Calculated properties

1. orthorhombic Mg14NiVO16 (Pmmm, no. 47): r2SCAN+U electrons per atom (filled shells, Ni 3d) 8.2, band centre from the valence band top (filled shells, Ni 3d) -5.06 eV, electrons per atom (filled shells, V 3d) 3.6, band centre from the valence band top (filled shells, V 3d) -1.12 eV, electrons per atom (filled shells, O 2p) 5.5, band centre from the valence band top (filled shells, O 2p) -4.98 eV
2. tetragonal Nb3WMo4 (P4/mmm, no. 123): r²SCAN electrons per atom (filled shells, Nb 4d) 4.2, band centre from the Fermi level (filled shells, Nb 4d) -2.24 eV, electrons per atom (filled shells, W 5d) 4.8, band centre from the Fermi level (filled shells, W 5d) -2.53 eV, electrons per atom (filled shells, Mo 4d) 5.2, band centre from the Fermi level (filled shells, Mo 4d) -2.22 eV
3. monoclinic Rb2Bi2PaS6 (C2/m, no. 12): r2SCAN+rVV10 electrons per atom (filled shells, Pa 5f) 1.8, band centre from the valence band top (filled shells, Pa 5f) -1.23 eV, electrons per atom (filled shells, S 3p) 4.7, band centre from the valence band top (filled shells, S 3p) -3.53 eV
4. orthorhombic Fe3Ni2 (Immm, no. 71): r²SCAN electrons per atom (filled shells, Fe 3d) 6.7, band centre from the Fermi level (filled shells, Fe 3d) -3.08 eV, electrons per atom (filled shells, Ni 3d) 8.8, band centre from the Fermi level (filled shells, Ni 3d) -2.55 eV